Simulation summary

r²SCAN gives Ba2Mg4AlGe3 in P-4m2 a distance to the convex hull of 63 meV/atom, a cohesive energy per atom of 3.06 eV/atom, a DOS(EF) of 0.34 per eV per atom, a bare electronic specific heat coefficient γ of 8.0 mJ/(mol K²) and a ρ of 4.08 g/cm^3. PBEsol+DMFT predicts that PdHgS2 in P3m1 has an electronic heat capacity coefficient of 3.592 mJ/(mol K²). r²SCAN predicts that Ca₃Pd₈Zn in R3m has a distance to the convex hull of 82 meV/atom, a cohesive energy per atom of 3.95 eV/atom, a DOS(EF) of 0.61 per eV per atom, a bare electronic specific heat coefficient γ of 17.3 mJ/(mol K²) and a ρ of 7.90 g/cm^3. GGA-PBEsol gives Ga₄PN₃ in Cm a directionally averaged linear coefficient of thermal expansion (CTE) at 300 K of 4.814 ppm/K, a Grüneisen parameter at 300 K of 0.845, a constant-pressure heat capacity (Cp) at 300 K of 155.92 J/(mol K) and an entropy at 298.15 K of 159.60 J/(mol K). PET-OMAD-S (machine-learned potential) gives BeCuAlSe₃ in Cm a minimum optical phonon frequency ω_min at the Γ point (imaginary modes negative) of 69.41 cm-1, a directionally averaged linear coefficient of thermal expansion (CTE) at 300 K of 7.196 ppm/K, a Grüneisen parameter at 300 K of 0.826, a constant-pressure heat capacity (Cp) at 300 K of 132.96 J/(mol K) and an entropy at 298.15 K of 181.32 J/(mol K). PBEsol+DMFT gives V₂TiSi₂C₅ in P3m1 an electronic heat capacity coefficient of 12.71 mJ/(mol K²). r²SCAN+rVV10 gives Ca₂IrSi in R3m a distance to the convex hull of 61 meV/atom, a cohesive energy per atom of 4.85 eV/atom, a DOS(EF) of 0.75 per eV per atom, a bare electronic specific heat coefficient γ of 7.04 mJ/(mol K²), a ρ of 4.54 g/cm^3 and an energy of formation including the spin-orbit interaction of -0.632 eV/atom. PBEsol+DMFT gives VTe₂ in Pnnm (remark: not the ground state) an electronic heat capacity coefficient of 26.775 mJ/(mol K²). r²SCAN gives Sc₃Pd₄Sn₄ in Immm a distance to the convex hull of 87 meV/atom, a cohesive energy per atom of 4.50 eV/atom, a DOS(EF) of 0.66 per eV per atom, a bare electronic specific heat coefficient γ of 17.2 mJ/(mol K²), a ρ of 7.77 g/cm^3 and an energy of formation including the spin-orbit interaction of -0.722 eV/atom. r²SCAN predicts that SrAuScS₃ in P2₁/m has a distance to the convex hull of 95 meV/atom, a cohesive energy per atom of 4.71 eV/atom, a DOS(EF) of 0.02 per eV per atom, a bare electronic specific heat coefficient γ of 0.30 mJ/(mol K²), a ρ of 5.37 g/cm^3 and an energy of formation including the spin-orbit interaction of -1.694 eV/atom. r²SCAN predicts that La₂PdAl in P4/mmm has a distance to the convex hull of 99 meV/atom, a cohesive energy per atom of 4.44 eV/atom, a DOS(EF) of 0.49 per eV per atom, a bare electronic specific heat coefficient γ of 4.64 mJ/(mol K²) and a ρ of 6.51 g/cm^3. r²SCAN gives CoAgSn₄ in C2/c a distance to the convex hull of 149 meV/atom, a cohesive energy per atom of 3.29 eV/atom, a DOS(EF) of 0.46 per eV per atom, a bare electronic specific heat coefficient γ of 6.48 mJ/(mol K²), a ρ of 7.62 g/cm^3 and an energy of formation including the spin-orbit interaction of 0.152 eV/atom. PBEsol+DMFT predicts that a TiRuFeAl(110) slab in F4̄3m (8.4 Å thick film) has an electronic heat capacity coefficient of 20.844 mJ/(mol K²). r²SCAN predicts that LaCe2MoN5 in I4/mcm has a distance to the convex hull of 20 meV/atom, a cohesive energy per atom of 6.02 eV/atom, a DOS(EF) of 0.04 per eV per atom, a bare electronic specific heat coefficient γ of 0.81 mJ/(mol K²) and a ρ of 7.26 g/cm^3. r²SCAN predicts that LaIr₂Al₁₀ in Cmcm has a distance to the convex hull of 0.0 meV/atom, a cohesive energy per atom of 4.78 eV/atom, a DOS(EF) of 0.32 per eV per atom, a bare electronic specific heat coefficient γ of 9.6 mJ/(mol K²), a ρ of 6.15 g/cm^3 and an energy of formation including the spin-orbit interaction of -0.613 eV/atom. r²SCAN predicts that Zr₃Rh₂Cu in Cmmm has a distance to the convex hull of 57 meV/atom, a cohesive energy per atom of 5.90 eV/atom, a DOS(EF) of 0.73 per eV per atom, a bare electronic specific heat coefficient γ of 10.26 mJ/(mol K²) and a ρ of 8.57 g/cm^3.